Computed values

- LiNiF$_{4}$ [#14]: r²SCAN+U electron density of states mass 5.8 m_e, effective density of conduction states at 300 K 3.5e+20 per cm³, distance to the next conduction band of its spin 0.01 eV, distance to the conduction bottom of the other spin 1.42 eV, hole mass 2.9 m_e, hole density of states mass 2.0 m_e